First-principles data

Crystal & Symmetry & Theory & Result \\
\hline
orthorhombic N$_{12}$Th$_3$W$_4$ & #38 & r²SCAN & conventional cell volume (Z = 2) 506.9 Å³; volume per atom 13.34 Å³ \\
trigonal ordered Hf$_{1.5}$Zr$_{0.5}$BiP & #156 & PET-OMAD-S (machine-learned potential) & cell volume V 167.0 Å³; number of atoms in the cell 8 \\
triclinic Pt$_2$Zn$_{13}$ & #2 & r²SCAN & unit cell volume 217.1 Å³; number of atoms in the cell 15; volume per atom 14.47 Å³ \\
rhombohedral Ga$_5$MgP$_4$ & #160 & SevenNet-0 (machine-learned potential) & conventional cell volume (hexagonal axes, 30 atoms) 667.7 Å³ \\
monoclinic Ag$_2$ScSe$_6$Sn$_3$ & #12 & r²SCAN & unit cell volume (24 atoms) 582.7 Å³; volume per atom 24.28 Å³ \\
layered perovskite strontium pyroniobate & #36 & RPBE & unit cell volume (44 atoms) 651.6 Å³; volume per atom 14.81 Å³ \\
cubic CuMgRuSc & #216 & HSE06 & unit cell volume (Z = 4) 253.0 Å³; volume per atom 15.82 Å³ \\
FeTi6N4 & Cmcm & r2SCAN+rVV10 & unit cell volume (44 atoms) 474.3 Å³ \\